1T-vanadium disulfide (VS2) (#164), -1.2% strain applied along the [11-20] axis | PBEsol+DMFT | electronic specific heat coefficient: 9.177 mJ/(mol K²)
Ta2SnVS8 (Pmm2) | PBEsol+DMFT | electronic specific heat coefficient: 34.33 mJ/(mol K²)
tetragonal Ru4CoAl5 (#123) | PBEsol+DMFT | electronic specific heat coefficient: 20.14 mJ/(mol K²)
tetragonal Sc2TiIn (#123), constrained to the Sc2ZrIn lattice | PBEsol+DMFT | electronic specific heat coefficient: 14.232 mJ/(mol K²)
Nb2Cr3Mo (R-3m), -0.5% biaxial strain in the (0001) plane | PBEsol+DMFT | electronic specific heat coefficient: 22.026 mJ/(mol K²)
rutile vanadium dioxide (VO2) (#136), +0.75% [110]/[001] shear strain | PBEsol+DMFT | electronic specific heat coefficient: 21.126 mJ/(mol K²)
monoclinic Zr2NiSi2 (#12), (010)-oriented surface, 3.9 Å slab | PBEsol+DMFT | electronic specific heat coefficient: 5.045 mJ/(mol K²)
cubic MoAl (#227), (110)-oriented surface, 4.4 Å slab | PBEsol+DMFT | electronic specific heat coefficient: 6.176 mJ/(mol K²)